Simulation summary

PBE predicts that antifluorite Mg2Ge (Fm-3m) has a unit cell volume (12 atoms) of 263.9 Å³.
PBE+SOC predicts that rock-salt scandium antimonide (Fm-3m) has a volume of the conventional unit cell (Z = 4) of 205.8 Å³ and a volume per atom of 25.72 Å³.
r²SCAN predicts that In<sub>12</sub>RhY<sub>4</sub> (Im-3m) has a cell volume V (Z = 2) of 812.9 Å³.
r²SCAN predicts that Al<sub>2</sub>Zn<sub>4</sub>AgLiO<sub>8</sub> (P2<sub>1</sub>) has a volume of the unit cell of 369.6 Å³ and a number of atoms in the cell of 32.
GAM gives Pb<sub>3</sub>GeSn<sub>2</sub> (P3m1) a conventional cell volume (Z = 1) of 249.4 Å³.
optPBE-vdW gives Cd<sub>3</sub>Mg<sub>2</sub>Ca (P4/mmm) a unit cell volume of 142.1 Å³ and a number of formula units Z of 1.
LDA gives Sn<sub>2</sub>SeTe (Amm2) a unit cell volume of 222.4 Å³ and a number of atoms in the cell of 8.
PBEsol gives Bi<sub>2</sub>MgSrCs<sub>2</sub> (P-4m2) a unit cell volume (6 atoms) of 255.2 Å³.
r²SCAN predicts that Na3AlF6 (Fm-3m) (remark: doubtful) has a unit-cell volume (40 atoms) of 483.1 Å³.
r²SCAN gives vanadium(V) oxide (V<sub>2</sub>O<sub>5</sub>) (Pbam) a unit cell volume of 190.2 Å³ and a number of atoms in the cell of 14.
PBEsol gives Cr<sub>3</sub>HfN<sub>4</sub> (Pm-3m) (remark: not the ground state) a volume of the unit cell (Z = 1) of 76.29 Å³ and a volume per atom of 9.536 Å³.
r²SCAN gives Bi<sub>2</sub>Pt<sub>5</sub>Hf (I4/mmm) a unit cell volume of 326.7 Å³ and a number of formula units Z of 2.